Simulation summary

Calculations on RhZrTe4 (P-3m1, No. 164) with r2SCAN+rVV10 yield a states at Fermi level of 0.56 per eV per atom.